Calculated properties

Compound & Space group & Case & Method & Remark & Result & expt. \\
\hline
AlMnLa$_3$S$_7$ & P6$_3$ & at 300 K & DFT (r2SCAN) & - & lattice thermal conductivity (a) 1.6 W/(m K); lattice thermal conductivity (b) 1.6 W/(m K); lattice thermal conductivity (c) 2.2 W/(m K) & - \\
PdSb$_{2}$O$_{6}$ & P4$_{2}$/mnm, #136 & 300 K & DFT (r2SCAN) & - & lattice thermal conductivity (a) 25 W/(m K); lattice thermal conductivity (b) 25 W/(m K); lattice thermal conductivity (c) 28 W/(m K) & - \\
GaAlP2 & R3m & at 600 K & DFT (r2SCAN) & - & lattice thermal conductivity 24 W/(m K); isotopically pure lattice thermal conductivity 24 W/(m K); lattice thermal conductivity in 100 nm grains 11 W/(m K); lattice thermal diffusivity 12 mm²/s; isochoric heat capacity 1.94 MJ/(m³ K); heat capacity weighted anharmonic linewidth percent of frequency 1.1 & - \\
Mn3Ni2 & P4/mmm & at 300 K & DFT (r2SCAN) & metallic, and in good metals electrons carry most of the heat; the lattice part leaves out scattering by electrons, so may be too high & lattice thermal conductivity 13 W/(m K); isotopically pure lattice thermal conductivity 14 W/(m K); lattice thermal conductivity in 100 nm grains 10 W/(m K); lattice thermal diffusivity 4.4 mm²/s; isochoric heat capacity 2.98 MJ/(m³ K); heat capacity weighted anharmonic linewidth percent of frequency 0.65 & - \\
B-type holmium(III) oxide & - & 300 K & DFT (r2SCAN) & - & lattice thermal conductivity (a) 4.0 W/(m K); lattice thermal conductivity (b) 4.9 W/(m K); lattice thermal conductivity (c) 3.8 W/(m K) & - \\
AuCN (gold cyanide) & P6mm, #183 & 300 K & r2SCAN+rVV10 & - & lattice thermal conductivity (a) 1.2 W/(m K); lattice thermal conductivity (b) 1.2 W/(m K); lattice thermal conductivity (c) 55 W/(m K) & - \\
Mg2ZnN2 & C2/m & at 600 K & DFT (r2SCAN) & - & lattice thermal conductivity 4.3 W/(m K); isotopically pure lattice thermal conductivity 4.3 W/(m K); lattice thermal conductivity in 100 nm grains 3.0 W/(m K); lattice thermal diffusivity 1.5 mm²/s; isochoric heat capacity 2.90 MJ/(m³ K); heat capacity weighted anharmonic linewidth percent of frequency 5.3 & - \\
BaGa2O4 & Cmc21 & at 600 K & DFT (r2SCAN) & - & lattice thermal conductivity (a) 1.4 W/(m K); lattice thermal conductivity (b) 1.4 W/(m K); lattice thermal conductivity (c) 1.5 W/(m K) & - \\
BiPdSbO$_{6}$ & P-31c, #163 & 300 K & DFT (r2SCAN) & - & lattice thermal conductivity 7.0 W/(m K); isotopically pure lattice thermal conductivity 7.1 W/(m K); lattice thermal conductivity in 100 nm grains 5.0 W/(m K); lattice thermal diffusivity 2.9 mm²/s; isochoric heat capacity 2.39 MJ/(m³ K); heat capacity weighted anharmonic linewidth percent of frequency 1.0 & - \\
CrI3 & C2/m & at 300 K & r2SCAN+U+rVV10 & - & lattice thermal conductivity 2.3 W/(m K); isotopically pure lattice thermal conductivity 2.3 W/(m K); lattice thermal conductivity in 100 nm grains 1.7 W/(m K); lattice thermal diffusivity 2.0 mm²/s; isochoric heat capacity 1.16 MJ/(m³ K); heat capacity weighted anharmonic linewidth percent of frequency 1.0 & - \\
YMgInS$_{4}$ & Imma, #74 & 300 K & DFT (r2SCAN) & - & lattice thermal conductivity 6.5 W/(m K); isotopically pure lattice thermal conductivity 6.5 W/(m K); lattice thermal conductivity in 100 nm grains 3.1 W/(m K); lattice thermal diffusivity 4.0 mm²/s; isochoric heat capacity 1.62 MJ/(m³ K); heat capacity weighted anharmonic linewidth percent of frequency 1.9 & - \\
chalcopyrite AgGaS2 & I-42d & at 300 K & DFT (r2SCAN) & - & lattice thermal conductivity 1.0 W/(m K); isotopically pure lattice thermal conductivity 1.1 W/(m K); lattice thermal conductivity in 100 nm grains 0.80 W/(m K); lattice thermal diffusivity 0.60 mm²/s; isochoric heat capacity 1.75 MJ/(m³ K); heat capacity weighted anharmonic linewidth percent of frequency 3.6 & thermal conductivity = 0.015 W/(cm K) (chalcopyrite) \\